Simulation summary

At the DFT (r2SCAN) level, ScAlO3 perovskite (space group Pnma, No. 62) shows a thermal pressure slope ∂Pth/∂T along a at 300 K of 4.8 MPa/K, a ∂Pb/∂T at constant strain at 300 K of 4.3 MPa/K and a ∂Pc/∂T at constant strain at 300 K of 5.3 MPa/K. According to DFT (r2SCAN), CaMoO4(101) (space group I41/amd, No. 141) (O-terminated, with Mo, O and 2 O beneath) has a surface energy σ of 0.66 J/m^2. At the DFT (r2SCAN) level, CuAuSi (space group Fmmm) shows an avg. Bader charge (Cu) of 0.01 e, an avg. Bader charge (Au) of -0.51 e and an avg. Bader charge (Si) of 0.50 e. According to r2SCAN+U, K2ZnNiF6 (space group Fm-3m) has a calculated band gap Eg of 4.58 eV. At the PET-MAD-S 1.6 (machine-learned potential) level, ZrCuAl(11-20) (space group P-6m2, No. 187) (film thickness 4.2 Å) shows a surface energy σ of 1.81 J/m^2. At the r2SCAN+rVV10 level, Ga2SiSe(110) (space group I-42d, No. 122) (film thickness 6.0 Å) shows a surface energy σ of 0.89 J/m^2. At the r2SCAN+rVV10 level, HgGa4As4S (space group R3m, No. 160) shows a formation energy of -0.41 eV per atom. According to HSE06+SOC, n-type conduction in CuAlSnS4 (space group Imma, No. 74) has a thermoelectric power at 600 K and a carrier density of 1e+18 cm⁻³ of -559 μV K⁻¹, a thermoelectric power at 600 K and a carrier density of 1e+19 cm⁻³ of -361 μV K⁻¹, a thermoelectric power at 600 K and a carrier density of 1e+20 cm⁻³ of -171 μV K⁻¹ and a thermoelectric power at 600 K and a carrier density of 1e+21 cm⁻³ of -48 μV K⁻¹. At the HSE06+SOC level, chalcopyrite MgSiAs2 shows an intrinsic Seebeck coefficient at 900 K with DOS scattering of -684 μV K⁻¹. According to r2SCAN+SOC, n-type conduction in YAsOSe2 (space group P4/nmm, No. 129) (remark: The undoped crystal's own electrons and holes change the coefficient by 10 μV/K or more up to 10¹⁹ per cm³ at 300 K, up to 10²⁰ at 600 K and up to 10²⁰ at 900 K, and the second set's often at heavier doping and lower temperature too. Those values hang on the gap, and on giving electrons and holes the same relaxation time. r2SCAN usually makes a gap too narrow) has a thermoelectric power at 900 K and a carrier density of 1e+18 cm⁻³ of -60 μV K⁻¹, a thermoelectric power at 900 K and a carrier density of 1e+19 cm⁻³ of -81 μV K⁻¹, a thermoelectric power at 900 K and a carrier density of 1e+20 cm⁻³ of -218 μV K⁻¹ and a thermoelectric power at 900 K and a carrier density of 1e+21 cm⁻³ of -149 μV K⁻¹. At the r2SCAN+rVV10 level, Y7FeCl12 (space group R-3, No. 148) shows a Fe-site Vzz of 8.50 ×10²¹ V/m² and an electric field gradient asymmetry η at the iron nucleus of 0.24. According to r2SCAN+rVV10, Rh2WO7 (space group P21, No. 4) has a formation energy of -1.49 eV per atom. According to r2SCAN+rVV10, Sc3Pd2(100) (space group P4/mbm, No. 127) (film thickness 10.9 Å) has a density of electronic states g(E) within roughly 0.2 eV on either side of the Fermi level of 1.025 states/eV per atom. At the DFT-LDA level, WSSe (space group P-3m1, No. 164) shows a mean atomic volume of 18.4 Å^3/atom. According to DFT (r2SCAN), CdGa4As4S (space group R3m, No. 160) (evaluated at temperature T = 600 K) has a median speed of heat-carrying phonons along the lowest-κ direction of 2.1 km/s and a median phonon lifetime (heat-carrying modes, minimum-κ direction) of 50 ps. At the r2SCAN+U level, K2NiPuO6 (space group I4/mmm, No. 139) shows a density-of-states mass of conduction electrons of 9.2 m_e, a conduction-band effective DOS at 300 K of 7e+20 cm⁻³, an energy distance to the next-lowest conduction band with the same spin orientation of 1.00 eV, an opposite-spin CB edge relative to the overall CB minimum of 1.26 eV, a hole effective mass of 1.8 m_e and a density-of-states mass md* for holes of 2.9 m_e.